DFT results

crystal, space group, method, result
monoclinic nickel cobalt cyclotetraphosphate (NiCoP4O12), "C2/c, no. 15", r2SCAN+U, isochoric heat capacity (50 K) 40 J/(mol K); isochoric heat capacity (100 K) 112 J/(mol K); isochoric heat capacity (200 K) 218 J/(mol K); isochoric heat capacity (298 K) 283 J/(mol K); isochoric heat capacity (600 K) 380 J/(mol K); isochoric heat capacity (1000 K) 419 J/(mol K)
CoN, F-43m, PBEsol+DMFT, electronic heat capacity coefficient γ 5.156 mJ/(mol K²)